ordered ZnCl1.5Br0.5 (#187)
functional: DFT-PBEsol
unit cell volume (6 atoms): 146.4 Å³

Hf2TiCN2 (#139)
functional: PET-OMAD-S (machine-learned potential)
unit cell volume (Z = 2): 132.1 Å³

La3Pd3Cu (#12)
functional: DFT-r2SCAN
unit cell volume (28 atoms): 671.4 Å³
volume per atom: 23.98 Å³

NiIn2S4 (Fd-3m)
functional: DFT-PBE
remark: doubtful
unit cell volume: 1197 Å³
number of atoms in the cell: 56

Mg2Sb2S4BrCl (#8)
functional: SCAN
unit cell volume: 460.9 Å³
number of formula units Z: 2
volume per atom: 23.05 Å³

gamma-germanium telluride (#62)
functional: DFT (LDA)
remark: doubtful
unit cell volume (8 atoms): 199.8 Å³

CrTiF8 (P-1)
functional: r²SCAN+U+rVV10
unit cell volume: 512.4 Å³
number of formula units Z: 4

TaIrB2 (#62)
functional: DFT-PBE
unit cell volume (Z = 4): 175.7 Å³
volume per atom: 10.98 Å³

SrFe2NAs (#63)
functional: DFT-r2SCAN
unit cell volume: 282.4 Å³
number of formula units Z: 4

RbKCl2 (R-3m)
functional: r²SCAN+rVV10
unit cell volume (hexagonal axes): 391.2 Å³
number of formula units Z: 3

V2Se3SH2 (#6)
functional: rev-vdW-DF2
unit cell volume (8 atoms): 116.5 Å³

ordered In0.5Ga0.5As0.25Sb0.75 (#115)
functional: rev-vdW-DF2
remark: doubtful: the cell isn't fully relaxed
unit cell volume: 253.2 Å³
number of atoms in the cell: 8

zinc blende ZnPo
functional: r²SCAN+SOC
unit cell volume: 256.7 Å³
number of formula units Z: 4

Ag2AlGaS4 (I-4)
functional: DFT-r2SCAN
unit cell volume: 341.1 Å³
number of atoms in the cell: 16

Mn6Sn2CN (#12)
functional: SevenNet-l3i5 (machine-learned potential)
unit cell volume: 246.4 Å³
number of atoms in the cell: 20

Cs4Rb3Ni2F11 (#139)
functional: DFT-r2SCAN
unit cell volume: 790.0 Å³
number of atoms in the cell: 40